r2SCAN predicts that CsRbCdSn (P2₁/m) has a volume of 44.3 Å³/atom.
r2SCAN gives LaTa₄O₁₂ (Im3̄m) a volume of 14.4 Å³/atom.